{"formula": "Sr4Bi2S", "sg": "#139", "xc": "r2SCAN", "cell volume V [Å³]": 532.0, "number of formula units Z": 2}
{"formula": "LaTaSi3", "sg": "#194", "xc": "r2SCAN", "cell volume V [Å³]": 193.9, "number of formula units Z": 2}
{"formula": "CaZnSbF", "sg": "#129", "xc": "r2SCAN", "cell volume V (8 atoms) [Å³]": 159.2}
{"formula": "NaCl-type plutonium arsenide", "xc": "LDA", "cell volume V (Z = 4) [Å³]": 185.6}
{"formula": "WPbS2Se2", "sg": "P3m1", "xc": "rev-vdW-DF2", "cell volume V [Å³]": 134.8, "number of atoms in the cell": 6}
{"formula": "KMnPO4 (potassium manganese phosphate)", "sg": "#2", "xc": "r²SCAN+U", "cell volume V (Z = 4) [Å³]": 419.2}
{"formula": "HfZrTaN3", "sg": "#156", "xc": "SevenNet-l3i5 (machine-learned potential)", "cell volume V (Z = 1) [Å³]": 69.28, "volume per atom [Å³]": 11.55}
{"formula": "BaCu2As2", "sg": "P4/mmm", "xc": "vdW-DF2", "cell volume V [Å³]": 119.0, "number of formula units Z": 1, "volume per atom [Å³]": 23.80}
{"formula": "Ga5P2AsBi2", "sg": "#5", "xc": "PBEsol", "cell volume V (Z = 2) [Å³]": 492.4}
{"formula": "Ni4SnSiO8", "sg": "#216", "xc": "PBEsol", "cell volume V [Å³]": 566.1, "number of formula units Z": 4}
{"formula": "Co2Pt2Ni3", "sg": "#8", "xc": "SevenNet-l3i5 (machine-learned potential)", "cell volume V (14 atoms) [Å³]": 175.9, "volume per atom [Å³]": 12.56}
{"formula": "Al8AsP3Sb4", "sg": "#160", "xc": "MACE-MPA-0 (machine-learned potential)", "cell volume V (hexagonal axes, 48 atoms) [Å³]": 1205}
{"formula": "Ca3GeF2", "sg": "Cmcm", "xc": "HSE06", "cell volume V [Å³]": 522.0, "number of atoms in the cell": 24}
{"formula": "wurtzite BAs", "sg": "P63mc", "xc": "PBE", "cell volume V [Å³]": 55.68, "number of formula units Z": 2}
{"formula": "Th2B2C3", "sg": "#58", "xc": "r2SCAN", "cell volume V (14 atoms) [Å³]": 192.1}
{"formula": "HgZn4Se3Te2", "sg": "Imm2", "xc": "PBEsol", "cell volume V [Å³]": 514.0, "number of formula units Z": 2}
{"formula": "K2LaNbO5", "sg": "#129", "xc": "r2SCAN", "cell volume V (Z = 2) [Å³]": 310.1}
{"formula": "Sr2SiGeF2", "sg": "#8", "xc": "PET-MAD-S 1.6+D3(BJ) (machine-learned potential)", "cell volume V [Å³]": 241.7, "number of formula units Z": 2}
{"formula": "Rb2YScS4", "sg": "#10", "xc": "r2SCAN", "cell volume V (Z = 1) [Å³]": 207.2}
{"formula": "Ti3MoRu2", "sg": "#123", "xc": "LDA", "cell volume V (Z = 1) [Å³]": 84.87, "volume per atom [Å³]": 14.14}
{"formula": "ZrSb", "sg": "#63", "xc": "r2SCAN", "cell volume V [Å³]": 570.7, "number of formula units Z": 12}
{"formula": "LaTiO3 (lanthanum titanium trioxide)", "sg": "#127", "xc": "r²SCAN+U", "cell volume V [Å³]": 124.6, "number of atoms in the cell": 10}
{"formula": "Ti8SnGeN4O2", "sg": "#44", "xc": "PBEsol", "cell volume V (32 atoms) [Å³]": 365.2}
{"formula": "KGaHfCl6", "sg": "P-31c", "xc": "r²SCAN+rVV10", "cell volume V (18 atoms) [Å³]": 526.1}